Computed values

Within r2SCAN, iron(III) vanadate (FeVO4) (Cc, no. 9) is found to have a unit-cell volume (Z = 4) of 247.9 Å³.

lanthanum platinum nickel silicide (LaPtNiSi) (R3m, no. 160) was studied in PBEsol, where its cell volume (hexagonal axes, Z = 3) equals 221.9 Å³ and its volume per atom equals 18.49 Å³.

Within r2SCAN, ruthenium boride (Ru3B2) (P6_3/mmc, no. 194) is found to have a unit cell volume of 108.0 Å³, a number of atoms in the cell of 10 and a volume per atom of 10.80 Å³.

Within HSE06+D3, Sn3SiAs4S4 (P1, no. 1) is found to have a unit cell volume of 326.3 Å³, a number of formula units Z of 1 and a volume per atom of 27.19 Å³.